CsRb$_{3}$Gd$_{4}$Se$_{8}$ (R$\bar{3}$m) by PET-OMat-S (machine-learned potential) => volume of the unit cell (hexagonal axes) 1559 Å³, number of atoms in the cell 48, volume per atom 32.48 Å³
SnSi5Ge6 (P3m1) by DFT-PBE => cell volume 277.7 Å³, number of atoms in the cell 12
IrSbSe (Pmn2$_{1}$) by PET-MAD-S 1.6 (machine-learned potential) => volume of the unit cell 126.4 Å³, number of atoms in the cell 6, volume per atom 21.07 Å³
KBa$_{14}$GdSc$_{16}$O$_{40}$ (Pm) by DFT (r2SCAN) => volume of the unit cell (72 atoms) 1114 Å³
TaSi$_{2}$C$_{3}$ (Imm2) by DFT-PBEsol => unit cell volume (12 atoms) 137.8 Å³
ScRuGe (P$\bar{6}$2m) by DFT (r2SCAN) => unit-cell volume 145.4 Å³, number of formula units Z 3
WIBr$_{2}$ (Cmcm) by r2SCAN+U => volume of the conventional unit cell 572.2 Å³, number of atoms in the cell 16, volume per atom 35.76 Å³
CdSb$_{2}$ (P2$_{1}$/m) by DFT-PBEsol => conventional cell volume (6 atoms) 164.2 Å³, volume per atom 27.36 Å³
Na2CeO3 (C2/c) by DFT (r2SCAN) => cell volume 683.0 Å³, number of formula units Z 8
Cr$_{3}$NbHf$_{2}$N$_{6}$ (P3m1) by PET-OMat-S (machine-learned potential) => unit cell volume (Z = 1) 121.9 Å³
Y$_{3}$Se$_{2}$S$_{2}$ (C2/m) by DFT (r2SCAN) => unit-cell volume (14 atoms) 365.8 Å³
Zn$_{3}$LaAl$_{8}$ (P3m1) by MACE-MPA-0 (machine-learned potential) => cell volume V 229.0 Å³, number of formula units Z 1
Ba2AgC (Pbam) by DFT (r2SCAN) => volume of the conventional unit cell (16 atoms) 577.0 Å³
As$_{2}$S$_{3}$ (Pnma) by r2SCAN+D3(BJ) => unit-cell volume 437.6 Å³, number of atoms in the cell 20
CaWF$_{6}$ (P312) by PET-MAD-S 1.6 (machine-learned potential) => cell volume V (Z = 1) 122.5 Å³, volume per atom 15.31 Å³
Zr$_{3}$N (Pnma) by DFT (r2SCAN) => conventional cell volume 1463 Å³, number of atoms in the cell 80, volume per atom 18.29 Å³